Computed values

PBEsol gives rhombohedral InSbSnS in No. 160 a cell volume V (hexagonal axes) of 357.2 Å³, a number of formula units Z of 3 and a volume per atom of 29.76 Å³. r²SCAN predicts that orthorhombic Zr2Fe3Ga4 in No. 69 has a unit-cell volume of 550.1 Å³, a number of formula units Z of 4 and a volume per atom of 15.28 Å³. r²SCAN gives glaserite-type K3HoV2O8 a conventional cell volume (14 atoms) of 226.5 Å³. PBEsol predicts that rhombohedral Hf3Zr2B4N in No. 160 has a volume of the unit cell (hexagonal axes) of 402.9 Å³ and a number of atoms in the cell of 30. r²SCAN predicts that tetragonal La2NiPd3Sn4 in No. 115 has a volume of the conventional unit cell of 222.6 Å³ and a number of formula units Z of 1. SevenNet-l3i5 (machine-learned potential) gives monoclinic Pt2NiCu3 in No. 12 a unit-cell volume of 156.4 Å³ and a number of formula units Z of 2. MACE-MPA-0 (machine-learned potential) predicts that monoclinic W3Ag in No. 10 has a conventional cell volume of 64.47 Å³ and a number of atoms in the cell of 4. r²SCAN+rVV10 gives rhombohedral ScZrN2 in No. 166 a volume of the conventional unit cell (hexagonal axes, 12 atoms) of 139.7 Å³. PBEsol predicts that SrAlGa in P-6m2 has a volume of the conventional unit cell of 78.07 Å³ and a number of atoms in the cell of 3. r²SCAN predicts that CaGaGeN3 in Cc has a volume of the unit cell of 310.3 Å³ and a number of atoms in the cell of 24. r²SCAN+rVV10 predicts that Na5Bi6Te12 in P-3m1 has a unit-cell volume of 750.0 Å³ and a number of atoms in the cell of 23. MACE-MPA-0 (machine-learned potential) predicts that tetragonal HfMn2Zn3 in No. 123 has a unit cell volume of 91.58 Å³ and a number of atoms in the cell of 6.